r²SCAN gives CoPt (space group I4_1/amd) an occupation n_3d per Co atom of 7.6, a centroid of the occupied Co 3d PDOS (EF = 0) of -2.75 eV, an occupation n_5d per Pt atom of 9.0 and a centroid of the occupied Pt 5d PDOS (EF = 0) of -3.86 eV.